First-principles data

r2SCAN meta-GGA predicts that La3Bi6SbAs2 (C2/m, monoclinic) has a cell volume of 701.1 Å³, a number of formula units Z of 2 and a volume per atom of 29.21 Å³. r²SCAN+rVV10 predicts that Cs2LiCoCl6 (Pnnm, orthorhombic) has a cell volume of 509.2 Å³ and a number of atoms in the cell of 20. r2SCAN meta-GGA gives Y16Hf15MoO56 (R-3m) a cell volume (hexagonal axes) of 3419 Å³ and a number of formula units Z of 3. r2SCAN meta-GGA predicts that CuAg2C3N3S3 (Cm, monoclinic) has a cell volume of 492.5 Å³ and a number of atoms in the cell of 24. PET-MAD-S 1.6 (machine-learned potential) predicts that Si2CP4 (Aea2, orthorhombic) has a cell volume of 593.2 Å³ and a number of atoms in the cell of 28. r2SCAN meta-GGA predicts that LaZnGe (P-6m2) has a cell volume of 69.66 Å³, a number of formula units Z of 1 and a volume per atom of 23.22 Å³. r2SCAN meta-GGA gives Li4Ca3Si2N6 (P-1, triclinic) a cell volume (Z = 1) of 166.2 Å³. r²SCAN+rVV10 gives PbRuF7 (P-1) a cell volume of 236.9 Å³ and a number of atoms in the cell of 18.